Calculated properties

rhombohedral Cu6Au(10-17) (No. 166); the study of adsorption in HSE06 (starting from r2SCAN's structures); DFT-HSE06 adsorption energy of atomic hydrogen: -0.25 eV; DFT-HSE06 adsorption energy of atomic sulfur: -1.36 eV; hydrogen adsorption energy minus sulfur adsorption energy with the HSE06 hybrid functional: 1.11 eV
triclinic FeVO4 (P-1), (01-1) surface, slab: large; the study of adsorption in HSE06 (starting from r2SCAN's structures); DFT-HSE06 adsorption energy of atomic hydrogen: -1.18 eV